We ran DFT-PBE on hexagonal ZrNi2Al3 in P6/mmm and found that its magnetic moment is 0.0 μB/atom.
When Be3As2 in P42/nmc is calculated with DFT-r2SCAN, the magnetic moment is 0.0 μB/atom.
When Mn4AsCl5 in P31m is calculated with r²SCAN+U, the magnetic moment is 0.0 μB/atom.
We ran r²SCAN+D4 on triclinic (PH3Cl)(ICl2) in P1 and found that its magnetic moment is 0.0 μB/atom.
When CoRhNi2Cu2 in P3m1 (1 + 1 superlattice) is calculated with DFT (LDA), the magnetic moment is 0.5 μB/atom.
We ran DFT (LDA) on vulcanite (CuTe) and found that its magnetic moment is 0.0 μB/atom.
When rhombohedral Sr3Mn2O6 in R-3m is calculated with r²SCAN+U, the magnetic moment is 0.0 μB/atom.
We ran DFT-PBEsol on orthorhombic PrPd2Hg4Tl3 in Amm2 (remark: 4f moments left out) and found that its magnetic moment is 0.0 μB/atom.
When tetragonal RbCo2As2 in I4/mmm is calculated with DFT-r2SCAN, the magnetic moment is 0.0 μB/atom.
When trigonal Ti3Pt3CuSb2 in P3m1 is calculated with DFT-r2SCAN (remark: the magnetic order is undecided), the magnetic moment is 0.1 μB/atom.
We ran DFT-PBE on rhombohedral La2GeTe in R-3m and found that its magnetic moment is 0.0 μB/atom.
We ran DFT-r2SCAN on monoclinic CaCo2PdO6 in C2/m and found that its magnetic moment is 0.0 μB/atom.
We ran DFT-r2SCAN on rhombohedral Ca3Ni5O12 in R3 (remark: the magnetic order is undecided) and found that its magnetic moment is 0.1 μB/atom.
We ran DFT-r2SCAN on VWRe in P4mm and found that its magnetic moment is 0.0 μB/atom.
When monoclinic CaTiSiO5 in C2/c is calculated with DFT-r2SCAN, the magnetic moment is 0.0 μB/atom.
When orthorhombic Sr2Rh5B4 in Fmmm is calculated with DFT-r2SCAN, the magnetic moment is 0.0 μB/atom.